RbCeNiS3 (Cmcm, No. 63) / r2SCAN+rVV10 / shear modulus of elasticity 22.2 GPa / Young's modulus 54.9 GPa / Poisson coefficient 0.24 / ρ 4.27 g cm⁻³ / inverse volume compressibility 31.5 GPa / universal anisotropy index A^U 2.3